{"formula": "PbSn2HgS4", "sg": "P2/m", "xc": "GGA-PBEsol", "unit cell volume [Å³]": 186.3, "number of atoms in the cell": 8, "volume per atom [Å³]": 23.29}
{"formula": "Fr3CuAg2As2", "sg": "C2/m", "xc": "HSE", "unit cell volume (Z = 2) [Å³]": 554.3}
{"formula": "mercurous chloride (HgCl)", "sg": "I4/mmm", "xc": "BLYP", "unit cell volume [Å³]": 287.4, "number of atoms in the cell": 8}
{"formula": "Mg3Y2Cu2", "sg": "Cmmm", "xc": "rMS-RPBEl", "unit cell volume (Z = 2) [Å³]": 321.1}
{"formula": "Li8GeO6", "sg": "R-3", "xc": "SevenNet-l3i5 (machine-learned potential)", "unit cell volume (hexagonal axes) [Å³]": 377.2, "number of formula units Z": 3}
{"formula": "KBi", "sg": "P4/mmm", "xc": "r2SCAN+rVV10", "unit cell volume (2 atoms) [Å³]": 66.18}
{"formula": "cristobalite-type germanium dioxide", "sg": "P41212", "xc": "HSE", "unit cell volume (Z = 4) [Å³]": 187.3}
{"formula": "orthorhombic calcium stannate", "xc": "MS2", "unit cell volume [Å³]": 250.8, "number of atoms in the cell": 20}
{"formula": "Cd3ZnS2Se2", "sg": "Cm", "xc": "r²SCAN", "unit cell volume [Å³]": 409.2, "number of atoms in the cell": 16}
{"formula": "Tl2Te2O5", "sg": "P21/c", "xc": "r2SCAN+rVV10", "unit cell volume [Å³]": 644.8, "number of atoms in the cell": 36}
{"formula": "MnCoSb", "sg": "R-3m", "xc": "r²SCAN", "unit cell volume (hexagonal axes) [Å³]": 295.9, "number of atoms in the cell": 18, "volume per atom [Å³]": 16.44}
{"formula": "In3PAs2", "sg": "Imm2", "xc": "optB86b-vdW", "unit cell volume (Z = 2) [Å³]": 335.2}
{"formula": "ordered Sc0.5Al0.5N", "sg": "P4/mmm", "xc": "GGA-PBEsol", "unit cell volume [Å³]": 39.79, "number of atoms in the cell": 4, "volume per atom [Å³]": 9.947}
{"formula": "sodium trititanate (Na2Ti3O7)", "sg": "P21/m", "xc": "HSE", "unit cell volume (Z = 2) [Å³]": 289.4, "volume per atom [Å³]": 12.06}
{"formula": "BaPt3P", "sg": "P4mm", "xc": "r²SCAN", "unit cell volume [Å³]": 97.69, "number of atoms in the cell": 5, "volume per atom [Å³]": 19.54}
{"formula": "ordered In0.5Al0.5GaO3", "sg": "Cm", "xc": "GGA-PBEsol", "unit cell volume [Å³]": 214.7, "number of atoms in the cell": 20}
{"formula": "Ga6In2N", "sg": "Fm-3m", "xc": "GGA-PBEsol", "unit cell volume (Z = 4) [Å³]": 669.2}
{"formula": "In2O3", "sg": "Pbcn", "xc": "GGA-PBE", "unit cell volume (20 atoms) [Å³]": 257.1}
{"formula": "Zn3S2Te", "sg": "P63mc", "xc": "GGA-PBEsol", "unit cell volume [Å³]": 263.4, "number of formula units Z": 2, "volume per atom [Å³]": 21.95}
{"formula": "MoCo4Al5", "sg": "P4/mmm", "xc": "HSE", "unit cell volume (Z = 1) [Å³]": 118.5}
{"formula": "PdF2-type magnesium fluoride", "xc": "GGA-PBE", "unit cell volume (Z = 4) [Å³]": 125.1, "volume per atom [Å³]": 10.42}
{"formula": "RuZnCd5", "sg": "Immm", "xc": "GGA-PBEsol", "unit cell volume (Z = 2) [Å³]": 269.0}
{"formula": "YNiAlSi", "sg": "Cmcm", "xc": "r²SCAN", "unit cell volume [Å³]": 273.9, "number of formula units Z": 4, "volume per atom [Å³]": 17.12}
{"formula": "HfMoSe4", "sg": "Cm", "xc": "rVV10", "unit cell volume [Å³]": 276.5, "number of formula units Z": 2}
{"formula": "Ti8SiGeC4S2", "sg": "Imm2", "xc": "PET-MAD-S 1.6 (machine-learned potential)", "unit cell volume [Å³]": 409.0, "number of formula units Z": 2}
{"formula": "potassium hexafluoroniobate (KNbF6)", "sg": "P42/mcm", "xc": "r²SCAN", "unit cell volume (16 atoms) [Å³]": 267.8}
{"formula": "YMgRhPt", "sg": "F-43m", "xc": "r²SCAN", "unit cell volume [Å³]": 287.7, "number of atoms in the cell": 16}
{"formula": "nickel monosilicide (NiSi)", "sg": "P4/nmm", "xc": "GGA-PBEsol", "unit cell volume [Å³]": 45.35, "number of atoms in the cell": 4}
{"formula": "Sc4GeO8", "sg": "C2/m", "xc": "GGA-PBEsol", "unit cell volume [Å³]": 307.8, "number of atoms in the cell": 26}
{"formula": "Zn3Al", "sg": "P-6m2", "xc": "SCAN", "unit cell volume [Å³]": 58.31, "number of formula units Z": 1, "volume per atom [Å³]": 14.58}
{"formula": "V5Ru", "sg": "Cmmm", "xc": "r²SCAN", "unit cell volume (12 atoms) [Å³]": 157.8}
{"formula": "Cu3Ga2CrO6", "sg": "P63/mcm", "xc": "r2SCAN+U", "unit cell volume [Å³]": 263.0, "number of formula units Z": 2}